Simulation summary

Task: estimate the r²SCAN result for ScFe₂NiC [P4/mmm, no. 123].
Answer: formation energy relative to the convex hull 190 meV per atom, crystal binding energy relative to isolated atoms 5.25 eV atom⁻¹, DOS at E_F 0.57 per eV per atom, bare Sommerfeld coefficient 6.70 mJ/(mol K²) and ρ_calc 6.41 g/cm3

Task: estimate the r²SCAN result for Sc₄NSe₂S [P2/m, no. 10].
Answer: formation energy relative to the convex hull 101 meV per atom, crystal binding energy relative to isolated atoms 5.53 eV atom⁻¹, DOS at E_F 0.39 per eV per atom, bare Sommerfeld coefficient 7.36 mJ/(mol K²) and ρ_calc 4.60 g/cm3

Task: estimate the r²SCAN result for CaPb [P4/mmm, no. 123].
Answer: formation energy relative to the convex hull 0.0 meV per atom, crystal binding energy relative to isolated atoms 3.11 eV atom⁻¹, DOS at E_F 0.33 per eV per atom, bare Sommerfeld coefficient 1.54 mJ/(mol K²), ρ_calc 6.98 g/cm3 and DFT+SOC formation energy -0.683 eV atom⁻¹
In the lab, CaPb (P4/mmm) shows a formation enthalpy of -119.66 kJ/mol (298 K).

Task: estimate the r²SCAN result for ZrRh [Cmcm, no. 63].
Answer: formation energy relative to the convex hull 0.0 meV per atom, crystal binding energy relative to isolated atoms 6.44 eV atom⁻¹, DOS at E_F 0.39 per eV per atom, bare Sommerfeld coefficient 1.84 mJ/(mol K²) and ρ_calc 8.92 g/cm3

Q: What does r²SCAN give for Hf₄ZrZn [P4/mmm, no. 123]?
A: The formation energy relative to the convex hull is 49 meV per atom, the crystal binding energy relative to isolated atoms is 5.49 eV atom⁻¹, the DOS at E_F is 1.10 per eV per atom, the bare Sommerfeld coefficient is 15.60 mJ/(mol K²), the ρ_calc is 11.39 g/cm3 and the DFT+SOC formation energy is -0.062 eV atom⁻¹.

Task: estimate the r²SCAN+rVV10 result for InTiS₂ [P3m1, no. 156].
Answer: formation energy relative to the convex hull 35 meV per atom, crystal binding energy relative to isolated atoms 4.61 eV atom⁻¹, DOS at E_F 0.52 per eV per atom, bare Sommerfeld coefficient 4.88 mJ/(mol K²) and ρ_calc 4.53 g/cm3

Task: estimate the r²SCAN result for Ti5AlSb2 [I4/mcm].
Answer: formation energy relative to the convex hull 0.0 meV per atom, crystal binding energy relative to isolated atoms 4.58 eV atom⁻¹, DOS at E_F 0.69 per eV per atom, bare Sommerfeld coefficient 12.96 mJ/(mol K²), ρ_calc 5.95 g/cm3 and DFT+SOC formation energy -0.567 eV atom⁻¹

Q: What does r²SCAN give for CaEu₂Ag₃Pb₃ [P6̄m2, no. 187]?
A: The formation energy relative to the convex hull is 0.0 meV per atom, the crystal binding energy relative to isolated atoms is 3.11 eV atom⁻¹, the DOS at E_F is 0.52 per eV per atom, the bare Sommerfeld coefficient is 11.07 mJ/(mol K²), the ρ_calc is 8.90 g/cm3 and the DFT+SOC formation energy is -0.509 eV atom⁻¹.

Task: estimate the r²SCAN result for Ba₅Sr₂₄ [R3m, no. 160].
Answer: formation energy relative to the convex hull 27 meV per atom, crystal binding energy relative to isolated atoms 1.82 eV atom⁻¹, DOS at E_F 0.91 per eV per atom, bare Sommerfeld coefficient 62.1 mJ/(mol K²) and ρ_calc 2.66 g/cm3

Task: estimate the r²SCAN+rVV10 result for SrLaCu₂ [R3m, no. 160].
Answer: formation energy relative to the convex hull 86 meV per atom, crystal binding energy relative to isolated atoms 3.65 eV atom⁻¹, DOS at E_F 0.90 per eV per atom, bare Sommerfeld coefficient 8.48 mJ/(mol K²) and ρ_calc 5.06 g/cm3

Task: estimate the r²SCAN result for Co₅Ru [Amm2, no. 38].
Answer: formation energy relative to the convex hull 125 meV per atom, crystal binding energy relative to isolated atoms 4.86 eV atom⁻¹, DOS at E_F 0.80 per eV per atom, bare Sommerfeld coefficient 11.28 mJ/(mol K²) and ρ_calc 9.72 g/cm3

Q: What does r²SCAN give for LaNiAs [P-6m2]?
A: The formation energy relative to the convex hull is 62 meV per atom, the crystal binding energy relative to isolated atoms is 4.98 eV atom⁻¹, the DOS at E_F is 0.44 per eV per atom, the bare Sommerfeld coefficient is 3.09 mJ/(mol K²) and the ρ_calc is 7.33 g/cm3.

Task: estimate the r²SCAN result for Ti2NiRhSb2 [R3m].
Answer: formation energy relative to the convex hull 51 meV per atom, crystal binding energy relative to isolated atoms 4.82 eV atom⁻¹, DOS at E_F 0.61 per eV per atom, bare Sommerfeld coefficient 8.58 mJ/(mol K²), ρ_calc 7.63 g/cm3 and DFT+SOC formation energy -0.720 eV atom⁻¹

Q: What does r²SCAN give for HoNiGe2 [Cmcm]?
A: The formation energy relative to the convex hull is 0.0 meV per atom, the DOS at E_F is 0.37 per eV per atom, the bare Sommerfeld coefficient is 3.52 mJ/(mol K²) and the ρ_calc is 8.84 g/cm3.

Task: estimate the r²SCAN+rVV10 result for Ta₅S₈ [C2/m, no. 12].
Answer: formation energy relative to the convex hull 35 meV per atom, crystal binding energy relative to isolated atoms 6.32 eV atom⁻¹, DOS at E_F 0.19 per eV per atom, bare Sommerfeld coefficient 5.9 mJ/(mol K²), ρ_calc 8.26 g/cm3 and DFT+SOC formation energy -1.219 eV atom⁻¹

Task: estimate the r²SCAN result for ordered Ba₀.₂Ca₀.₈Au [P4/mmm, no. 123].
Answer: formation energy relative to the convex hull 48 meV per atom, crystal binding energy relative to isolated atoms 3.54 eV atom⁻¹, DOS at E_F 0.63 per eV per atom, bare Sommerfeld coefficient 2.96 mJ/(mol K²), ρ_calc 8.55 g/cm3 and DFT+SOC formation energy -0.795 eV atom⁻¹

Q: What does r²SCAN give for LaPd₄Ga₂Al [R3̄m, no. 166]?
A: The formation energy relative to the convex hull is 61 meV per atom, the crystal binding energy relative to isolated atoms is 4.50 eV atom⁻¹, the DOS at E_F is 0.50 per eV per atom, the bare Sommerfeld coefficient is 9.44 mJ/(mol K²) and the ρ_calc is 8.59 g/cm3.

Q: What does r²SCAN give for CaTc₂F₁₁ [I4/mcm, no. 140]?
A: The formation energy relative to the convex hull is 17 meV per atom, the crystal binding energy relative to isolated atoms is 4.48 eV atom⁻¹, the DOS at E_F is 0.54 per eV per atom, the bare Sommerfeld coefficient is 17.8 mJ/(mol K²) and the ρ_calc is 3.67 g/cm3.

Task: estimate the r²SCAN result for Y3Rh4In4 [Immm].
Answer: formation energy relative to the convex hull 98 meV per atom, crystal binding energy relative to isolated atoms 4.66 eV atom⁻¹, DOS at E_F 0.50 per eV per atom, bare Sommerfeld coefficient 13.1 mJ/(mol K²) and ρ_calc 8.16 g/cm3

Q: What does r²SCAN+rVV10 give for La₃P₂Se [Immm, no. 71]?
A: The formation energy relative to the convex hull is 0.0 meV per atom, the crystal binding energy relative to isolated atoms is 5.79 eV atom⁻¹, the DOS at E_F is 0.30 per eV per atom, the bare Sommerfeld coefficient is 4.26 mJ/(mol K²) and the ρ_calc is 5.56 g/cm3.

Q: What does r²SCAN give for LaZr₂Ga₂ [I4/mmm, no. 139]?
A: The formation energy relative to the convex hull is 114 meV per atom, the crystal binding energy relative to isolated atoms is 4.69 eV atom⁻¹, the DOS at E_F is 0.74 per eV per atom, the bare Sommerfeld coefficient is 8.80 mJ/(mol K²) and the ρ_calc is 6.38 g/cm3.

Task: estimate the r²SCAN result for NiRhPt₂ [P4/mmm, no. 123].
Answer: formation energy relative to the convex hull 20 meV per atom, crystal binding energy relative to isolated atoms 5.44 eV atom⁻¹, DOS at E_F 1.17 per eV per atom, bare Sommerfeld coefficient 11.04 mJ/(mol K²), ρ_calc 16.46 g/cm3 and DFT+SOC formation energy -0.070 eV atom⁻¹

Q: What does r²SCAN give for VNiPt [Imm2, no. 44]?
A: The formation energy relative to the convex hull is 27 meV per atom, the crystal binding energy relative to isolated atoms is 5.45 eV atom⁻¹, the DOS at E_F is 0.77 per eV per atom, the bare Sommerfeld coefficient is 5.46 mJ/(mol K²), the ρ_calc is 13.15 g/cm3 and the DFT+SOC formation energy is -0.450 eV atom⁻¹.

Task: estimate the r²SCAN result for Ti₃Mn [Cmcm, no. 63].
Answer: formation energy relative to the convex hull 20 meV per atom, crystal binding energy relative to isolated atoms 4.36 eV atom⁻¹, DOS at E_F 0.78 per eV per atom, bare Sommerfeld coefficient 7.40 mJ/(mol K²) and ρ_calc 5.00 g/cm3

Q: What does r²SCAN give for Au₈Ga₂Ge [C2/m, no. 12]?
A: The formation energy relative to the convex hull is 55 meV per atom, the crystal binding energy relative to isolated atoms is 3.39 eV atom⁻¹, the DOS at E_F is 0.28 per eV per atom, the bare Sommerfeld coefficient is 7.4 mJ/(mol K²), the ρ_calc is 14.91 g/cm3 and the DFT+SOC formation energy is -0.029 eV atom⁻¹.

Q: What does r²SCAN give for CrNi₁₄Sb [P4/mmm, no. 123]?
A: The formation energy relative to the convex hull is 46 meV per atom, the crystal binding energy relative to isolated atoms is 4.43 eV atom⁻¹, the DOS at E_F is 1.19 per eV per atom, the bare Sommerfeld coefficient is 44.8 mJ/(mol K²), the ρ_calc is 9.21 g/cm3 and the DFT+SOC formation energy is 0.015 eV atom⁻¹.

Task: estimate the r²SCAN result for Au₄In₂Bi [C2/c, no. 15].
Answer: formation energy relative to the convex hull 60 meV per atom, crystal binding energy relative to isolated atoms 3.08 eV atom⁻¹, DOS at E_F 0.35 per eV per atom, bare Sommerfeld coefficient 5.81 mJ/(mol K²), ρ_calc 13.14 g/cm3 and DFT+SOC formation energy -0.094 eV atom⁻¹

Q: What does r²SCAN give for Y₂CuGa₂ [P4/mbm, no. 127]?
A: The formation energy relative to the convex hull is 126 meV per atom, the crystal binding energy relative to isolated atoms is 4.09 eV atom⁻¹, the DOS at E_F is 0.62 per eV per atom, the bare Sommerfeld coefficient is 7.30 mJ/(mol K²) and the ρ_calc is 6.06 g/cm3.

Task: estimate the r²SCAN+rVV10 result for Y₆ZnSe₄ [Cmcm, no. 63].
Answer: formation energy relative to the convex hull 24 meV per atom, crystal binding energy relative to isolated atoms 5.08 eV atom⁻¹, DOS at E_F 0.66 per eV per atom, bare Sommerfeld coefficient 17.2 mJ/(mol K²) and ρ_calc 5.54 g/cm3

Q: What does r²SCAN give for Ba₃Ce₂NpN₆ [C2/m, no. 12]?
A: The formation energy relative to the convex hull is 17 meV per atom, the crystal binding energy relative to isolated atoms is 5.19 eV atom⁻¹, the DOS at E_F is 0.60 per eV per atom, the bare Sommerfeld coefficient is 17.0 mJ/(mol K²), the ρ_calc is 7.72 g/cm3 and the DFT+SOC formation energy is -1.282 eV atom⁻¹.

Task: estimate the r²SCAN result for Ti₆CuSb₂ [P6̄2m, no. 189].
Answer: formation energy relative to the convex hull 22 meV per atom, crystal binding energy relative to isolated atoms 4.52 eV atom⁻¹, DOS at E_F 0.75 per eV per atom, bare Sommerfeld coefficient 16.02 mJ/(mol K²), ρ_calc 6.21 g/cm3 and DFT+SOC formation energy -0.396 eV atom⁻¹

Q: What does r²SCAN give for La6Cu5Ga [Cmmm]?
A: The formation energy relative to the convex hull is 60 meV per atom, the crystal binding energy relative to isolated atoms is 4.02 eV atom⁻¹, the DOS at E_F is 0.71 per eV per atom, the bare Sommerfeld coefficient is 20.0 mJ/(mol K²) and the ρ_calc is 6.85 g/cm3.